First-principles data

We ran DFT (r2SCAN) on Tb2ReC2 (Pnma) and found that its volume of the unit cell is 334.4 Å³ and its number of formula units Z is 4.
When ordered Ta0.5Nb0.5Au2 (Cmmm, orthorhombic) is calculated with PET-OMat-S (machine-learned potential), the cell volume (12 atoms) is 209.7 Å³.
When cubic antiperovskite Sr3GeO is calculated with MACE-MPA-0+D3(BJ) (machine-learned potential), the unit cell volume (5 atoms) is 124.1 Å³ and the volume per atom is 24.82 Å³.
When zinc-blende GaAs (F-43m) is calculated with DFT (LDA), the cell volume V (8 atoms) is 180.2 Å³.
We ran hybrid DFT (HSE06) on ordered Cd0.5Zn0.5S0.5Se0.5 (P-6m2, hexagonal) and found that its volume of the unit cell (8 atoms) is 158.6 Å³ and its volume per atom is 19.83 Å³.
When HfRuIrAl (F-43m, cubic) is calculated with PET-OMAD-S (machine-learned potential), the unit cell volume (16 atoms) is 240.7 Å³.
When NbRuCo2 (P4/mmm, tetragonal) is calculated with BEEF-vdW, the unit cell volume is 52.26 Å³, the number of atoms in the cell is 4 and the volume per atom is 13.07 Å³.
When CsCu2Cl3 (Cmcm, orthorhombic) is calculated with rev-vdW-DF2, the volume of the conventional unit cell is 619.8 Å³ and the number of formula units Z is 4.